We ran PBEsol on a (001) slab of Br₇Mn₂Rb₃ [I4/mmm] (slab thickness = 13.6 Å) (remark: not the ground state) and found that its surface energy σ is 0.08 J m⁻². When the (311) surface of MgAl2O4 spinel [Fd-3m] is calculated with r2SCAN (remark: may be polar), the surface energy σ is 2.04 J m⁻². When MgAl2O4 (spinel, Fd-3m) is measured, the mean surface energy is 1.8 J/m² (surface enthalpy, average over faces, derived indirectly, oxide melt solution calorimetry). We ran r2SCAN on a (311) slab of CHf₃Mn₃ [Fd3̄m] and found that its surface energy σ is 2.31 J m⁻². When the (100) surface of LaGeSe3 [P21/c] is calculated with r2SCAN+rVV10, the surface energy σ is 0.27 J m⁻².